Computed values

- AlNbCl8 (No. 59): r2SCAN+D4 unit cell volume 555.4 Å³, number of formula units Z 2
- Au$_{3}$CaY$_{2}$ (P4/mmm, No. 123): r2SCAN unit cell volume (6 atoms) 139.7 Å³, volume per atom 23.28 Å³
- YLuSbTe (C2/m): r2SCAN+D3(BJ)-ATM volume of the conventional unit cell (Z = 4) 453.4 Å³
- Ba$_{2}$HfO$_{4}$ (I4/mmm, No. 139): HSE06 cell volume (14 atoms) 233.4 Å³
- CuIn$_{3}$K$_{2}$Se$_{6}$ (C2/c, No. 15): HSE06 volume of the conventional unit cell 2879 Å³, number of atoms in the cell 96
- As$_{2}$GaIn$_{3}$Sb$_{2}$ (P3m1, No. 156): PBEsol volume of the unit cell (8 atoms) 239.8 Å³
- CdCu$_{2}$O$_{3}$ (P3m1, No. 156): RPBE unit-cell volume (6 atoms) 83.16 Å³, volume per atom 13.86 Å³
- La5Sb4P (R-3m): r2SCAN+rVV10 unit-cell volume (hexagonal axes) 1996 Å³, number of formula units Z 6
- copper(I) tetraiodomercurate(II) (Cu$_{2}$HgI$_{4}$) (I$\bar{4}$, No. 82): HSE06 unit cell volume (14 atoms) 482.7 Å³, volume per atom 34.48 Å³
- IrSi$_{2}$Ti$_{2}$ (P4/mbm, No. 127): PBEsol unit-cell volume (10 atoms) 143.7 Å³
- O$_{6}$SbScSr$_{2}$ (R$\bar{3}$, No. 148): SevenNet-0+D3(BJ) (machine-learned potential) volume of the unit cell (hexagonal axes, 30 atoms) 394.5 Å³, volume per atom 13.15 Å³
- Al$_{2}$CS (P3m1, No. 156): MACE-MPA-0 (machine-learned potential) conventional cell volume (Z = 1) 62.62 Å³